First-principles data

r2SCAN+rVV10 gives Pa2VO6 [P4_2/mnm] (remark: the magnetic order is undecided) a magnetic moment of 0.00 μB/formula unit.
r2SCAN gives Si3N4 (silicon nitride) [Cmc2_1] a net moment per formula unit of 0.00 μB.